DFT results

K2Mg5B4N8 (C2/c) / DFT (r2SCAN) / heat of formation -0.98 eV per atom
V2PdN (Pmmn) / DFT (r2SCAN) / heat of formation -0.82 eV per atom